DFT results

indium metaphosphate (space group P-1); DFT-HSE06; conventional cell volume 405.1 Å³; number of formula units Z 2
La2Ni2Cd (space group Cmmm); DFT-r2SCAN; conventional cell volume 230.2 Å³; number of formula units Z 2; volume per atom 23.02 Å³
Y3As2Se (space group Immm); DFT-r2SCAN; conventional cell volume 293.0 Å³; number of atoms in the cell 12; volume per atom 24.42 Å³
Be2CuGaTe4 (space group I-42m); DFT-r2SCAN; conventional cell volume 399.3 Å³; number of atoms in the cell 16
CsCl-type nickel monoaluminide; EAM (force field); conventional cell volume (2 atoms) 26.65 Å³
sulvanite-type copper tantalum telluride; DFT-PBEsol; conventional cell volume 201.0 Å³; number of formula units Z 1
La3AlTe6 (space group Cmc2_1); DFT-r2SCAN; conventional cell volume 1461 Å³; number of formula units Z 4
triiron silicide (space group Pm-3m); DFT-PBE; conventional cell volume (Z = 1) 45.54 Å³
MgGeO2(OH)2 (space group P21); HSE06+D3; conventional cell volume 122.2 Å³; number of atoms in the cell 16
antifluorite Cu2Se (space group Fm-3m); PBE+D4; conventional cell volume 190.7 Å³; number of atoms in the cell 12
Hf8C3N2 (space group C2/m); DFT-r2SCAN; conventional cell volume 385.3 Å³; number of atoms in the cell 26
chalcopyrite ZnGeP2 (space group I-42d); RPBE; conventional cell volume 337.3 Å³; number of atoms in the cell 16; volume per atom 21.08 Å³
Cs4Au7Sn2 (space group R-3m); PET-OMat-S (machine-learned potential); conventional cell volume (hexagonal axes) 1290 Å³; number of formula units Z 3
La5CoSn (space group P4/mmm); SG4; conventional cell volume (7 atoms) 195.3 Å³
GaGeBr (space group Cmcm); HSEsol; conventional cell volume 327.2 Å³; number of formula units Z 4; volume per atom 27.27 Å³
P4TeS4 (space group P2_1); r2SCAN+D4; conventional cell volume 484.4 Å³; number of atoms in the cell 18
Y2Te2S (space group Pmmn); r2SCAN+rVV10; conventional cell volume 639.6 Å³; number of formula units Z 4
Ru3Ge (space group P63/mmc); PET-OMAD-S (machine-learned potential); conventional cell volume 108.0 Å³; number of atoms in the cell 8
NaNi(CO3)2 (space group R-3); r2SCAN+U; conventional cell volume (hexagonal axes) 308.4 Å³; number of atoms in the cell 30
NdCrO3 (space group Pnma); r2SCAN+U; conventional cell volume (Z = 4) 231.0 Å³
LaY2GaO6 (space group Pna2_1); DFT-r2SCAN; conventional cell volume (Z = 4) 580.4 Å³
Ta4ReMo2Ir (space group Pmmm); PET-OMAD-S (machine-learned potential); conventional cell volume 128.7 Å³; number of formula units Z 1
alpha-lithium iridate; DFT-PBEsol; conventional cell volume 214.3 Å³; number of atoms in the cell 24; volume per atom 8.930 Å³
UB4 (space group P4/mbm); DFT-r2SCAN; conventional cell volume 202.0 Å³; number of formula units Z 4